Calculated properties

Task: estimate the r2SCAN+rVV10 result for Cu5AlO3S (P-1, no. 2).
Answer: cell volume V 972.0 Å³, number of formula units Z 8 and volume per atom 12.15 Å³

Task: estimate the r2SCAN+U result for NaAgFeF6 (C2, no. 5).
Answer: cell volume V 249.8 Å³ and number of atoms in the cell 18

Q: What does DFT-PBEsol give for Ge3C5 (P-43m, no. 215)?
A: The cell volume V (Z = 1) is 81.64 Å³.

Task: estimate the DFT-r2SCAN result for TiPtNiMg (F-43m, no. 216).
Answer: cell volume V 232.2 Å³, number of atoms in the cell 16 and volume per atom 14.51 Å³

Task: estimate the EAM (force field) result for FeNi3Al4 (P4/mmm).
Answer: cell volume V (8 atoms) 106.7 Å³

Task: estimate the PET-MAD-S 1.6+D3(BJ) (machine-learned potential) result for C5H3I2N (Fmm2).
Answer: cell volume V (44 atoms) 699.8 Å³ and volume per atom 15.90 Å³

Task: estimate the PET-OMAD-S (machine-learned potential) result for CaSn3Se4 (Pm-3m).
Answer: cell volume V (8 atoms) 209.4 Å³

Task: estimate the DFT-r2SCAN result for Th2SbN2 (I4/mmm, no. 139).
Answer: cell volume V (10 atoms) 228.1 Å³